Calculated properties

Within LDA, the titanium monoselenide(110) surface (space group #62) (film thickness 7.5 Å) is found to have a density of states N(E) averaged over approximately EF ± 0.2 eV of 0.892 states/eV per atom.
Within MS2, copper (space group #139) is found to have a density of states N(E) averaged over approximately EF ± 0.2 eV of 0.303 states/eV per atom and a Fermi-surface average of vF of 10.96 10⁵ m/s.